Calculated properties

1. Ba$_{2}$MnTeSe$_{2}$ in Pnma, orthorhombic: r2SCAN+rVV10 one-dimensional r.m.s. amplitude of vibration of barium atoms at 298 K 0.108 angstrom, one-dimensional r.m.s. amplitude of vibration of manganese atoms at 298 K 0.109 angstrom, one-dimensional r.m.s. amplitude of vibration of tellurium atoms at 298 K 0.107 angstrom, one-dimensional r.m.s. amplitude of vibration of selenium atoms at 298 K 0.109 angstrom
2. Ba$_{6}$Lu$_{2}$W$_{3}$O$_{18}$ in R$\bar{3}$m, rhombohedral: DFT (r2SCAN) one-dimensional r.m.s. amplitude of vibration of barium atoms at 298 K 0.085 angstrom, one-dimensional r.m.s. amplitude of vibration of lutetium atoms at 298 K 0.059 angstrom, one-dimensional r.m.s. amplitude of vibration of tungsten atoms at 298 K 0.057 angstrom, one-dimensional r.m.s. amplitude of vibration of oxygen atoms at 298 K 0.094 angstrom
3. BaSrSiO$_{4}$ in P2$_{1}$2$_{1}$2$_{1}$, orthorhombic: DFT (r2SCAN) one-dimensional r.m.s. amplitude of vibration of barium atoms at 298 K 0.084 angstrom, one-dimensional r.m.s. amplitude of vibration of strontium atoms at 298 K 0.081 angstrom, one-dimensional r.m.s. amplitude of vibration of silicon atoms at 298 K 0.068 angstrom, one-dimensional r.m.s. amplitude of vibration of oxygen atoms at 298 K 0.100 angstrom
4. Ruddlesden-Popper K$_{3}$Zn$_{2}$F$_{7}$: DFT (r2SCAN) one-dimensional r.m.s. amplitude of vibration of potassium atoms at 298 K 0.121 angstrom, one-dimensional r.m.s. amplitude of vibration of zinc atoms at 298 K 0.083 angstrom, one-dimensional r.m.s. amplitude of vibration of fluorine atoms at 298 K 0.126 angstrom